formula & symmetry & case & theory & Seebeck coefficient S at T = 300 K and doping concentration 1e+18 cm⁻³ [μV/K] & Seebeck coefficient S at T = 300 K and doping concentration 1e+19 cm⁻³ [μV/K] & Seebeck coefficient S at T = 300 K and doping concentration 1e+20 cm⁻³ [μV/K] & Seebeck coefficient S at T = 300 K and doping concentration 1e+21 cm⁻³ [μV/K] \\
\hline
NaNbO2 & P63/mmc & holes & r2SCAN + SOC & 457 & 263 & 102 & 28 \\